DFT-r2SCAN gives Pt3Ga2Al3Si in I-4m2 a unit-cell volume of 304.4 Å³ and a number of atoms in the cell of 18.
PET-OMat-S (machine-learned potential) gives Ti4AlGeC2 in P-6m2 a unit-cell volume of 109.8 Å³, a number of atoms in the cell of 8 and a volume per atom of 13.72 Å³.
DFT-PBEsol gives Mn3SiTe4 in I-42m (remark: not the ground state) a unit-cell volume (16 atoms) of 458.0 Å³.
PET-MAD-S 1.6 (machine-learned potential) predicts that hexagonal LaSF (lanthanum sulfofluoride) in P6$_{3}$/mmc, hexagonal has a unit-cell volume (6 atoms) of 117.1 Å³.
vdW-DF3-opt1 predicts that γ-elemental nitrogen has a unit-cell volume (4 atoms) of 76.34 Å³.
DFT-HSE06 predicts that rhombohedral Ag$_{3}$VS$_{3}$Te in R3m, rhombohedral has a unit-cell volume (hexagonal axes, Z = 3) of 692.0 Å³.
DFT-PBEsol predicts that tetragonal MoWS$_{6}$ in P4/n, tetragonal (remark: doubtful: it relaxed to a cell whose proportions differ from the given one's by over 8%) has a unit-cell volume of 381.9 Å³, a number of formula units Z of 2 and a volume per atom of 23.87 Å³.
DFT-r2SCAN gives cubic TaMnRuSi in F$\bar{4}$3m, cubic a unit-cell volume of 212.2 Å³, a number of atoms in the cell of 16 and a volume per atom of 13.26 Å³.
r2SCANh predicts that cubic double perovskite Sr$_{2}$AlSbO$_{6}$ has a unit-cell volume (40 atoms) of 465.2 Å³.
PET-OMat-S (machine-learned potential) predicts that orthorhombic Ga$_{4}$N$_{3}$As in Pmm2, orthorhombic has a unit-cell volume of 112.7 Å³ and a number of atoms in the cell of 8.
DFT-r2SCAN predicts that V6NiSi in Pm-3 has a unit-cell volume (8 atoms) of 101.2 Å³.
PET-OMat-S (machine-learned potential) predicts that HfTiMnRh in P4mm has a unit-cell volume of 61.05 Å³ and a number of atoms in the cell of 4.